compound & symmetry & theory & result \\
\hline
Dy3BiO3 & C2/m & r2SCAN+rVV10 & cell volume 519.1 Å³; number of formula units Z 4 \\
AgRu & R-3m & AM05 & unit cell volume (hexagonal axes, Z = 3) 89.03 Å³ \\
2H-WSe2 & - & rev-vdW-DF2 & volume of the unit cell 123.7 Å³; number of formula units Z 2 \\
CoBe8Ga & R-3m & r2SCAN meta-GGA & volume of the unit cell (hexagonal axes, 60 atoms) 530.4 Å³ \\
SnZn2SeTe2 & P-3m1 & DFT-LDA & volume of the conventional unit cell (Z = 1) 138.1 Å³ \\
VMoN2 & R-3m & DFT (PBEsol) & unit cell volume (hexagonal axes, 12 atoms) 110.2 Å³ \\
MgAl2GeN4 & I-4 & r2SCAN meta-GGA & unit cell volume 176.2 Å³; number of formula units Z 2; volume per atom 11.01 Å³ \\
CsTl3Cd2Ti2O8 & P-4 & r2SCAN meta-GGA & conventional cell volume 297.4 Å³; number of atoms in the cell 16 \\